Q: What does LDA give for the Sc-Ru-Ni compound Sc₂RuNi in P4/mmm, tetragonal?
A: The cell volume V is 60.07 Å³, the number of atoms in the cell is 4 and the volume per atom is 15.02 Å³.

Task: estimate the r2SCAN+D3(BJ) result for C₁₂F₈N₄S₂ in C2/m, monoclinic.
Answer: cell volume (Z = 2) 658.1 Å³ and volume per atom 12.66 Å³

Task: estimate the MACE-MPA-0 (a learned potential that was trained on PBE), at its own relaxed structure and not DFT's result for rock-salt LiF.
Answer: volume of the conventional unit cell (Z = 4) 68.88 Å³

Task: estimate the r²SCAN result for K₂Fr₂OCl₂ in I4/mmm, tetragonal.
Answer: conventional cell volume (14 atoms) 480.1 Å³ and volume per atom 34.29 Å³

Task: estimate the r²SCAN result for the Cr-Co compound Cr₃Co₅ in Cmmm, orthorhombic (remark: doubtful).
Answer: unit cell volume 185.9 Å³, number of atoms in the cell 16 and volume per atom 11.62 Å³

Task: estimate the PBEsol result for CsGaS2-mC16 in C2/c.
Answer: unit cell volume (Z = 4) 483.7 Å³

Q: What does LDA give for A15 V3Pb in Pm-3n?
A: The unit cell volume (8 atoms) is 118.4 Å³ and the volume per atom is 14.79 Å³.

Q: What does PBE give for zinc-blende GaP?
A: The unit cell volume is 166.7 Å³, the number of atoms in the cell is 8 and the volume per atom is 20.84 Å³.

Q: What does r²SCAN give for Cu2MgIn2S5 in C2221?
A: The cell volume (Z = 4) is 860.0 Å³ and the volume per atom is 21.50 Å³.

Q: What does PBEsol give for ordered Zn₀.₅Cd₀.₅Sn₂O₃ in Pm, monoclinic?
A: The cell volume V (12 atoms) is 211.2 Å³.

Q: What does PET-OMat-S (machine-learned potential) give for Mn₂YLaCSi₂ in Cm, monoclinic?
A: The unit-cell volume (14 atoms) is 237.6 Å³ and the volume per atom is 16.97 Å³.

Q: What does PBEsol give for In₂B₅P₇ in R3m, rhombohedral?
A: The unit cell volume (hexagonal axes) is 613.2 Å³ and the number of atoms in the cell is 42.

Task: estimate the MACE-MPA-0 (machine-learned potential) result for BaCaZr₂O₆ (barium calcium zirconium oxide) in Pmm2, orthorhombic.
Answer: unit cell volume 150.7 Å³, number of formula units Z 1 and volume per atom 15.07 Å³

Task: estimate the PBEsol result for the Y-Mg-Al compound YMgAl in P6̄2m, hexagonal.
Answer: unit cell volume (9 atoms) 205.3 Å³

Q: What does MACE-MPA-0 (machine-learned potential) give for VTa3Nb2C6 in P3m1?
A: The volume of the unit cell is 131.2 Å³ and the number of atoms in the cell is 12.

Q: What does r²SCAN give for the Y-Ni-Zn compound Y₂NiZn in Fm3̄m, cubic?
A: The unit-cell volume (Z = 4) is 332.8 Å³ and the volume per atom is 20.80 Å³.